{"formula": "monoclinic Tl2InCr2HfSe8", "sg": "C2/m", "xc": "r²SCAN", "magnetic moment [μB per formula unit]": 0.00}
{"formula": "rhombohedral Gd2Re2Be15", "sg": "R-3m", "xc": "r²SCAN", "magnetic moment [μB per formula unit]": 0.00}
{"formula": "tetragonal Sc2GeO2", "sg": "I4/mmm", "xc": "r2SCAN+rVV10", "magnetic moment [μB per formula unit]": 0.00}
{"formula": "tetragonal AuCl", "sg": "I41/amd", "xc": "HSE", "magnetic moment [μB per formula unit]": 0.00}
{"formula": "tetragonal Nd2HgSnO6", "sg": "P4/mmm", "xc": "MS2", "remark": "another spin order may be lower", "magnetic moment [μB per formula unit]": 6.64}
{"formula": "cubic Rh2InAl", "sg": "Fm-3m", "xc": "r²SCAN", "magnetic moment [μB per formula unit]": 0.00}
{"formula": "Z-phase CrTaN", "sg": "P4/nmm", "xc": "r²SCAN", "magnetic moment [μB per formula unit]": 0.00}
{"formula": "orthorhombic KY2CuS4", "sg": "Cmcm", "xc": "r²SCAN", "magnetic moment [μB per formula unit]": 0.00}